Simulation summary

Crystal	Space group	System	Functional	Remark	Result
tetragonal Co2B	I4/mcm, tetragonal	-	r2SCAN	-	shortest Co–B bond length 2.12 angstrom
ZrFeSi	Pnma	-	r²SCAN+DMFT at 600 K with a fixed double counting	-	relative change in ρ at one-tenth of the assumed scattering rate 19 %; paramagnetic-state power factor at 600 K from dynamical mean-field theory 0.1 μW/(cm K²); electronic thermal conductivity κe in the paramagnetic state at 600 K from DMFT 9.4 W/(m K)
trigonal InGa5P5Sb	P3m1, trigonal	-	LDA	-	V/N 22.0 Å^3/atom
AgBi2CuO2S2	P-4m2	-	r2SCAN	has imaginary modes	optical dielectric constant 10.1; n 3.18; birefringence 0.165; R (below Eg) 0.272; electronic polarizability 24.4 Å³ per formula unit; largest ωLO among the polar modes 513 1/cm
triclinic C10H10N4O8U	P-1, triclinic	-	r²SCAN+rVV10	-	magnetization M 0.00 μB per atom
LaPd10Cu2	Fmmm	-	r2SCAN	-	N(EF) 0.90 per eV per atom
orthorhombic Sr2MgS3	Pnma, orthorhombic	-	r2SCAN	-	elastic stiffness constant C44 27.5 GPa; elastic stiffness constant C55 27.8 GPa; elastic stiffness constant C66 35.7 GPa
tetragonal Ca4As2S	I-42d, tetragonal	-	r²SCAN + SOC	-	spin splitting of the valence band 0.00 meV; spin-orbit-induced spin splitting in the conduction band 0.00 meV
cubic Ni7Ge	Fm-3m, cubic	(001) biaxial strain, ε = +2.4%	r2SCAN	-	N(E) within ~0.2 eV of EF 0.888 states/eV per atom; spin polarisation of the electronic states near the Fermi level -60.92 %; max. atomic spin moment ms 0.849 μ_B; ΔE vs. the undeformed cell 9.468 meV atom⁻¹; mean in-plane normal stress in the tension-positive convention 5.500 GPa
orthorhombic ordered MgAl2.5In0.5	C222, orthorhombic	-	TM	-	N(E) within ~0.4 eV of EF 0.385 states/eV per atom; mixing energy relative to MgIn3 and MgAl3 in the I4/mmm structure 38.24 meV atom⁻¹
LaRh2Si2C	I4/mmm	-	HSE06	-	formation energy per atom -0.99 eV per atom
Fe15Ge	Cmmm	-	r2SCAN	-	main component Vzz of the EFG tensor at Ge -1.12 ×10²¹ V/m²; germanium electric field gradient (EFG) asymmetry parameter 0.33; Ge quadrupolar coupling constant CQ (absolute value) 5.30 MHz; highest nuclear quadrupole resonance frequency of germanium 0.876 MHz
orthorhombic Cs2AgVSe4	Fddd, orthorhombic	-	r²SCAN+rVV10	-	magnetization M 0.00 μB per atom
trigonal Mn3Si2Te6	P-31c, trigonal	-	LDA	not the ground state	computed E_gap 0.00 eV
Sr2In5Sn	I4mm	-	r2SCAN	-	CIELAB lightness 82; CIELAB red-green coordinate a* 2; b* -3; CIELAB chroma C* 3
tetragonal ordered Ta7W0.5Mo0.5	P4/mmm, tetragonal	-	r2SCAN	-	shortest Ta–Mo bond length 2.82 angstrom; Ta–Ta nearest-neighbor distance 2.82 angstrom; shortest Ta–W bond length 2.83 angstrom
tetragonal SrAuP	I-4m2, tetragonal	-	HSE06	-	elastic stiffness constant C33 149.0 GPa; elastic stiffness constant C44 27.28 GPa; isotropic Poisson ratio (VRH) 0.292; polycrystalline longitudinal sound velocity 3.912 km s⁻¹; shear sound speed (polycrystalline) 2.119 km s⁻¹; Debye temperature from elastic constants 246.2 K
wurtzite-derived Mg2PN3	-	nitrogen-site vacancy (V_N), on the 8b lattice site at 0.14, 0.2, 0.55	HSE06	further charges may be stable	(2−/−) charge transition level above the VBM 4.66 eV; (2−/−) charge transition level below the CBM 0.41 eV; (3−/2−) charge transition level above the VBM 4.69 eV; (3−/2−) charge transition level below the CBM 0.37 eV
Y3IrAl3SnGe	P-6	-	r2SCAN	-	PDOS(EF) of germanium 4p orbitals per eV per atom of Ge 0.067
hexagonal Zr3Ni2IrZn3	P-62m, hexagonal	-	r2SCAN	-	Ni quadrupolar coupling constant CQ (absolute value) 26.4 MHz; highest nuclear quadrupole resonance frequency of nickel 13.2 MHz; main component Vzz of the EFG tensor at Zn 2.77 ×10²¹ V/m²; zinc electric field gradient (EFG) asymmetry parameter 0.35; Zn quadrupolar coupling constant CQ (absolute value) 8.18 MHz; highest nuclear quadrupole resonance frequency of zinc 2.40 MHz
hexagonal Nb12CrAl5C6	P-62m, hexagonal	double counting: fixed, bands: r2scan, kelvin: 600	r²SCAN+DMFT at 600 K with a fixed double counting	-	magnetic-ion contribution to the states at the poorer edge of the DMFT gap (0 if there is no gap or a wide band sets it) 0.00 %
Ni2CuSb	I4/mmm	-	r2SCAN	-	resistivity–mean free path product along the worst axis 7.69 ×10⁻¹⁶ Ω m²
orthorhombic Fe3Se	Cmcm, orthorhombic	-	r2SCAN	-	V/N 14.1 Å^3/atom
film of GST(0001) [P-3m1] on calcium fluoride (111) [Fm-3m]	-	-	r²SCAN+rVV10	-	work of interfacial separation 0.21 J/m^2; shortest interatomic distance across the interface 3.19 angstrom; interface dipole 0.22 eV